Calculated properties

* SrNi2In [R-3m]: DFT (r2SCAN) imaginary part of the interband dielectric function at 0.5 eV 14, imaginary part of the interband dielectric function at 0.75 eV 11, imaginary part of the interband dielectric function at 1 eV 15, imaginary part of the interband dielectric function at 1.25 eV 11, imaginary part of the interband dielectric function at 1.5 eV 11, imaginary part of the interband dielectric function at 2 eV 12
* Rb2TiSb2Se6 [C2/m]: r2SCAN+rVV10 energy spacing of the two uppermost valence bands 1.24 eV
* Ba4Cu2Sc2O9 [Fmmm, No. 69]: DFT (r2SCAN) electron effective mass along the c axis 5.2 m_e, me* along b 5.8 m_e
* Ba3V2O8 [R-3m, No. 166], pressurized to 8 GPa: DFT-PBEsol computed direct band gap 4.034 eV [measured: Ba3V2O8 (rhombohedral, R-3m) at ambient pressure: optical gap 4.0 eV (fundamental absorption boundary, optical absorption)]
* NaLaNiWO6 [P21/m, No. 11], (001) surface, terminated by a half layer of Na2O2 over WO2: r2SCAN+U computed surface bandgap Eg 3.27 eV
* ordered In0.25Ga0.5Al0.25As [Pmm2, No. 25]: GW (G0W0 from HSE06) computed direct band gap 1.593 eV
* Ba2CaYCo8O14 [P1, No. 1]: r2SCAN+U modulus of rigidity (G) 35.3 GPa, modulus of elasticity in tension 96.1 GPa, ν 0.36, mass density 5.15 g/cm^3, hydrostatic bulk modulus 113 GPa, universal elastic anisotropy (AU) 0.19
* LaSnSe [I4/mmm], neutral Se vacancy, 30-atom cell: rev-vdW-DF2 electronic DOS in a window of about ±0.4 eV centered on the Fermi energy 0.499 states/eV per atom